- Ca6VN5 (space group P6_3/mcm), absolute temperature 300 K: DFT-r2SCAN κ_lat 3.3 W/mK, isotopically pure lattice thermal conductivity 3.3 W/mK, lattice thermal conductivity κL for 100 nm grains 2.7 W/mK, lattice thermal diffusivity 1.7 mm²/s, volumetric specific heat at constant volume 1.98 MJ/(m³ K), anharmonic linewidth/frequency (heat-capacity-weighted, %) 3.2
- LaCuO3 (space group Ama2), absolute temperature 300 K: DFT-r2SCAN κ_lat 9.9 W/mK, isotopically pure lattice thermal conductivity 9.9 W/mK, lattice thermal conductivity κL for 100 nm grains 5.3 W/mK, lattice thermal diffusivity 4.2 mm²/s, volumetric specific heat at constant volume 2.36 MJ/(m³ K), anharmonic linewidth/frequency (heat-capacity-weighted, %) 1.6
- Hf3SnO8 (space group P2), absolute temperature 300 K: DFT-r2SCAN κL along a 13 W/mK, phonon thermal conductivity along b 8.5 W/mK, κL along c 13 W/mK
- RbNdSe2 (space group R-3m), at 300 K: r2SCAN+rVV10 κL along a 3.8 W/mK, phonon thermal conductivity along b 3.8 W/mK, κL along c 2.1 W/mK
- BaGaAlSe4 (space group P4/nbm), at 600 K: r2SCAN+rVV10 κ_lat 1.4 W/mK, isotopically pure lattice thermal conductivity 1.4 W/mK, lattice thermal conductivity κL for 100 nm grains 1.1 W/mK, lattice thermal diffusivity 0.98 mm²/s, volumetric specific heat at constant volume 1.42 MJ/(m³ K), anharmonic linewidth/frequency (heat-capacity-weighted, %) 3.0
- Sr2ScGaSe5 (space group Cmc2_1), absolute temperature 300 K: r2SCAN+rVV10 κL along a 3.7 W/mK, phonon thermal conductivity along b 1.1 W/mK, κL along c 1.5 W/mK
- Sc2VO4(AsO4) (space group I-4m2), at 600 K: DFT-r2SCAN κL along a 2.6 W/mK, phonon thermal conductivity along b 2.6 W/mK, κL along c 2.5 W/mK
- AgGeSiP3 (space group Cm), absolute temperature 300 K: DFT-r2SCAN κ_lat 11 W/mK, isotopically pure lattice thermal conductivity 11 W/mK, lattice thermal conductivity κL for 100 nm grains 4.5 W/mK, lattice thermal diffusivity 6.0 mm²/s, volumetric specific heat at constant volume 1.78 MJ/(m³ K), anharmonic linewidth/frequency (heat-capacity-weighted, %) 1.1
- TlScTe2 (space group R-3m), absolute temperature 300 K: r2SCAN+rVV10 κL along a 1.5 W/mK, phonon thermal conductivity along b 1.5 W/mK, κL along c 1.3 W/mK
- NaLi2LaP2 (space group P-3m1), absolute temperature 300 K: DFT-r2SCAN κ_lat 2.9 W/mK, isotopically pure lattice thermal conductivity 2.9 W/mK, lattice thermal conductivity κL for 100 nm grains 2.1 W/mK, lattice thermal diffusivity 1.5 mm²/s, volumetric specific heat at constant volume 1.92 MJ/(m³ K), anharmonic linewidth/frequency (heat-capacity-weighted, %) 2.6
- Cs6InAs3 (space group P2_1/m), absolute temperature 300 K: r2SCAN+rVV10 κL along a 0.35 W/mK, phonon thermal conductivity along b 0.40 W/mK, κL along c 0.35 W/mK
- La4N2S3 (space group C2/m), absolute temperature 300 K: r2SCAN+rVV10 κL along a 4.7 W/mK, phonon thermal conductivity along b 8.7 W/mK, κL along c 6.0 W/mK
- NiO (space group Fm-3m), absolute temperature 600 K: r2SCAN+U κ_lat 17 W/mK, isotopically pure lattice thermal conductivity 18 W/mK, lattice thermal conductivity κL for 100 nm grains 10 W/mK, lattice thermal diffusivity 4.0 mm²/s, volumetric specific heat at constant volume 4.28 MJ/(m³ K), anharmonic linewidth/frequency (heat-capacity-weighted, %) 3.3
- AgCuHgGeS4 (space group I-4), absolute temperature 300 K: DFT-r2SCAN κL along a 0.89 W/mK, phonon thermal conductivity along b 0.89 W/mK, κL along c 0.68 W/mK
- MgBeSn2As4 (space group I-4), absolute temperature 300 K: r2SCAN+rVV10 κL along a 16 W/mK, phonon thermal conductivity along b 16 W/mK, κL along c 15 W/mK
- CaLa2Te4 (space group I-42d), absolute temperature 300 K: r2SCAN+rVV10 κ_lat 0.98 W/mK, isotopically pure lattice thermal conductivity 0.99 W/mK, lattice thermal conductivity κL for 100 nm grains 0.86 W/mK, lattice thermal diffusivity 0.78 mm²/s, volumetric specific heat at constant volume 1.26 MJ/(m³ K), anharmonic linewidth/frequency (heat-capacity-weighted, %) 2.4
- CaHI (space group P4/nmm), absolute temperature 300 K: r2SCAN+rVV10 κ_lat 3.6 W/mK, isotopically pure lattice thermal conductivity 3.6 W/mK, lattice thermal conductivity κL for 100 nm grains 2.4 W/mK, lattice thermal diffusivity 2.8 mm²/s, volumetric specific heat at constant volume 1.29 MJ/(m³ K), anharmonic linewidth/frequency (heat-capacity-weighted, %) 3.0
- Ga7AlO12 (space group P-1), absolute temperature 600 K: DFT-r2SCAN κ_lat 6.4 W/mK, isotopically pure lattice thermal conductivity 6.5 W/mK, lattice thermal conductivity κL for 100 nm grains 4.6 W/mK, lattice thermal diffusivity 1.8 mm²/s, volumetric specific heat at constant volume 3.65 MJ/(m³ K), anharmonic linewidth/frequency (heat-capacity-weighted, %) 2.8
- hexagonal ZrO (space group P-62m), at 600 K: DFT-r2SCAN (remark: metallic, and in good metals electrons carry most of the heat; the lattice part leaves out scattering by electrons, so may be too high) κ_lat 17 W/mK, isotopically pure lattice thermal conductivity 18 W/mK, lattice thermal conductivity κL for 100 nm grains 12 W/mK, lattice thermal diffusivity 5.6 mm²/s, volumetric specific heat at constant volume 3.03 MJ/(m³ K), anharmonic linewidth/frequency (heat-capacity-weighted, %) 0.94
- La4N2Se3 (space group C2/c), absolute temperature 600 K: r2SCAN+rVV10 κL along a 1.3 W/mK, phonon thermal conductivity along b 1.5 W/mK, κL along c 1.3 W/mK
- RbKZn2Sb2 (space group P-3m1), absolute temperature 300 K: r2SCAN+rVV10 κ_lat 2.7 W/mK, isotopically pure lattice thermal conductivity 2.7 W/mK, lattice thermal conductivity κL for 100 nm grains 1.9 W/mK, lattice thermal diffusivity 2.1 mm²/s, volumetric specific heat at constant volume 1.27 MJ/(m³ K), anharmonic linewidth/frequency (heat-capacity-weighted, %) 2.0
- La4YN5 (space group I4), absolute temperature 300 K: DFT-r2SCAN κ_lat 3.8 W/mK, isotopically pure lattice thermal conductivity 3.8 W/mK, lattice thermal conductivity κL for 100 nm grains 3.2 W/mK, lattice thermal diffusivity 1.9 mm²/s, volumetric specific heat at constant volume 2.05 MJ/(m³ K), anharmonic linewidth/frequency (heat-capacity-weighted, %) 4.9
- ZnMnF4 (space group P2_1/c), absolute temperature 300 K: r2SCAN+U κ_lat 5.5 W/mK, isotopically pure lattice thermal conductivity 5.5 W/mK, lattice thermal conductivity κL for 100 nm grains 4.5 W/mK, lattice thermal diffusivity 1.9 mm²/s, volumetric specific heat at constant volume 2.94 MJ/(m³ K), anharmonic linewidth/frequency (heat-capacity-weighted, %) 3.7
- Cs3BAs2 (space group C2/c), absolute temperature 300 K: r2SCAN+rVV10 κL along a 0.45 W/mK, phonon thermal conductivity along b 0.34 W/mK, κL along c 0.44 W/mK